compound; space group; functional; result
yttrium hexaboride (YB₆); Pm3̄m, no. 221; PBE0; "cell volume V 67.90 Å³; number of atoms in the cell 7"
ThOs; P63/mmc; r2SCAN+rVV10; "cell volume V (Z = 2) 95.16 Å³; volume per atom 23.79 Å³"